HSE06 + spin-orbit coupling run on Zr2TiSe6 [C2/m], electrons finished: S at carrier concentration 1e+18 cm⁻³ and T = 300 K = -572 μV/K, S at carrier concentration 1e+19 cm⁻³ and T = 300 K = -375 μV/K, S at carrier concentration 1e+20 cm⁻³ and T = 300 K = -190 μV/K, S at carrier concentration 1e+21 cm⁻³ and T = 300 K = -67 μV/K
DFT (r2SCAN) run on TaLa2KO6 [C2/m, no. 12] finished: spin-orbit-corrected cohesive energy E_coh = 6.66 eV/atom
DFT (r2SCAN) run on TiAmO3Cl [C2/m, no. 12] finished: n(O 2p) per atom summed over filled states = 4.8, DOS-weighted average of E − E_VBM over occupied O 2p states = -3.93 eV, n(Cl 3p) per atom summed over filled states = 5.3, DOS-weighted average of E − E_VBM over occupied Cl 3p states = -3.81 eV
r2SCANh run on cubic spinel Ga2ZnO4, on the r2SCAN structure finished: calculated band gap Eg = 4.15 eV
DFT (r2SCAN) run on LuNaP2S6 [P-1, no. 2] finished: one-dimensional r.m.s. amplitude of vibration of sodium atoms at 0 K = 0.087 Å, one-dimensional r.m.s. amplitude of vibration of lutetium atoms at 0 K = 0.039 Å, one-dimensional r.m.s. amplitude of vibration of phosphorus atoms at 0 K = 0.047 Å, one-dimensional r.m.s. amplitude of vibration of sulfur atoms at 0 K = 0.057 Å
DFT (r2SCAN) run on Ta4CoP [P4/mcc] finished: ΔSC = 0.030 meV, λL = 120 nm, SC coherence length (ξ) = 1200 nm, γ (with electron-phonon mass enhancement) = 8.1 mJ/(K² mol of formula units), total DOS at the Fermi level (both spins) = 0.41 per eV per atom, Drude plasma frequency = 2.0 eV
r2SCAN+rVV10 run on BaAlSbSe4 [P21/m] finished: hole effective mass along the b axis = 0.64 m₀, mh at 16° to the (001) plane normal = 1.4 m₀, hole effective mass at 16° from the a axis = 3.7 m₀
DFT (r2SCAN) run on Li3RhH4 [Cmcm] finished: average Bader volume per Li atom = 3.5 Å³, average Bader volume per Rh atom = 24.9 Å³, average Bader volume per H atom = 9.5 Å³
r2SCAN+U+rVV10 run on MoAg2TlBr8 [P-1, no. 2] finished: Néel temperature = 10 K, molecular-field ordering temperature = 15 K, TCW = -7.8 K, magnon energy bandwidth = 3.1 meV, maximum magnon propagation speed = 1.6 km s⁻¹, minimum magnon velocity v_min = 0.95 km s⁻¹
PBEsol+SOC run on Ga3Zn3Hf [R-3m, no. 166], -1.5% biaxial strain in the (0001) plane finished: N(E) within ~0.2 eV of EF = 0.259 states/eV per atom
r2SCAN+U run on CrFeMg14O16 [Pmmm, no. 47] finished: hole effective mass along the a axis = 5.5 m₀, mh* along c = 29 m₀
DFT (r2SCAN) run on CsAsO3 [P21/c, no. 14] finished: hole effective mass at 3° from the a axis = 13 m₀, hole effective mass along the b axis = 34 m₀